{"formula": "LaCu5Al7", "sg": "Imm2", "xc": "DFT-r2SCAN", "energy above hull [meV/atom]": 12, "cohesive energy [eV/atom]": 4.09, "states at Fermi level [per eV per atom]": 0.25, "unenhanced Sommerfeld coefficient [mJ/(mol K²)]": 7.5, "density [g/cm³]": 5.44}